Calculated properties

r2SCAN+rVV10 run on C15H11NO3S in P-1 finished: mean Bader effective charge QB of C = 0.23 e, mean Bader effective charge QB of H = 0.08 e, mean Bader effective charge QB of O = -1.19 e, mean Bader effective charge QB of N = -1.29 e, mean Bader effective charge QB of S = 0.51 e
r²SCAN run on P₂W in Cmc2₁ finished: mean Bader effective charge QB of W = 1.02 e, mean Bader effective charge QB of P = -0.51 e
r²SCAN run on RuSc₃ in Pnma finished: mean Bader effective charge QB of Sc = 1.11 e, mean Bader effective charge QB of Ru = -3.33 e
r²SCAN run on AgGaO₈S₂ in C2/m finished: mean Bader effective charge QB of Ag = 0.81 e, mean Bader effective charge QB of Ga = 2.15 e, mean Bader effective charge QB of S = 4.10 e, mean Bader effective charge QB of O = -1.40 e
r2SCAN+U run on Cl₆NiPdRb₂ in Fm3̄m finished: mean Bader effective charge QB of Rb = 0.88 e, mean Bader effective charge QB of Ni = 1.15 e, mean Bader effective charge QB of Pd = 0.89 e, mean Bader effective charge QB of Cl = -0.63 e
r²SCAN run on Fe₂Sb₃Se in Pm finished: mean Bader effective charge QB of Fe = 0.25 e, mean Bader effective charge QB of Sb = 0.04 e, mean Bader effective charge QB of Se = -0.61 e
r²SCAN run on AlPd₄Sn₃Y₂ in P4̄m2 finished: mean Bader effective charge QB of Y = 1.76 e, mean Bader effective charge QB of Pd = -1.27 e, mean Bader effective charge QB of Al = 1.40 e, mean Bader effective charge QB of Sn = 0.05 e
r²SCAN run on O₇Sr₂Ta₂ in C2/m finished: mean Bader effective charge QB of Sr = 1.66 e, mean Bader effective charge QB of Ta = 2.89 e, mean Bader effective charge QB of O = -1.30 e